First-principles data

At the r2SCAN level, the S interstitial in tetragonal Fe₅SiB₂ (I4/mcm) shows a binding energy of one added S atom of -3.45 eV, a volume that one added S atom takes up of 14.9 Å³ and a change of the cell's net moment with one S atom added of -1.02 μB.